DFT results

Compound	Symmetry	Method	Result
AlLiO2	P-4m2, No. 115	r2SCAN meta-GGA	unit cell volume (4 atoms) 39.40 Å³
KNaS	P4/nmm, No. 129	DFT (PBEsol)	unit cell volume 163.5 Å³; number of atoms in the cell 6; volume per atom 27.25 Å³
KGa(PO4)F	Pna21	r2SCAN meta-GGA	unit cell volume 838.4 Å³; number of formula units Z 8
Hg3Te2I2	I213	r2SCAN meta-GGA	unit cell volume 1042 Å³; number of formula units Z 4
RuH3	Pm-3m, No. 221	DFT (PBEsol)	unit cell volume (4 atoms) 21.79 Å³; volume per atom 5.448 Å³
GaAgCs2Cl6	Fm-3m, No. 225	r2SCAN meta-GGA	unit cell volume 1085 Å³; number of formula units Z 4
C5Si	P3m1	GFN1-xTB (tight binding)	unit cell volume (6 atoms) 43.64 Å³
Sn2Pt3Pd3Ge	P-62m, No. 189	r2SCAN meta-GGA	unit cell volume (Z = 1) 150.2 Å³
PtBaSi3	I4mm, No. 107	PET-OMAD-S (machine-learned potential)	unit cell volume 192.5 Å³; number of formula units Z 2
Ta3HfC2As2	P3m1, No. 156	DFT (PBEsol)	unit cell volume (Z = 1) 113.9 Å³
scheelite-type ZrGeO4	-	HSE06 hybrid DFT	unit cell volume 249.4 Å³; number of formula units Z 4
Sr2Ba2SiGeS8	Pm, No. 6	HSE06 hybrid DFT	unit cell volume 370.5 Å³; number of atoms in the cell 14; volume per atom 26.46 Å³
Al7Cu6Ni	P2/m, No. 10	DFT (PBEsol)	unit cell volume (14 atoms) 177.6 Å³; volume per atom 12.69 Å³
Sn3Sb2Te6	R-3m, No. 166	r2SCAN+rVV10	unit cell volume (hexagonal axes) 1078 Å³; number of atoms in the cell 33; volume per atom 32.66 Å³
CoScB2	Cmcm, No. 63	DFT (PBEsol)	unit cell volume (16 atoms) 157.6 Å³; volume per atom 9.850 Å³
NbCoBa2O6	P4/mmm, No. 123	MACE-MPA-0 (machine-learned potential)	unit cell volume (Z = 1) 139.2 Å³